DFT results

wurtzite BeSe / DFT-r2SCAN / theoretical E_g of the non-polar reference phase 3.89 eV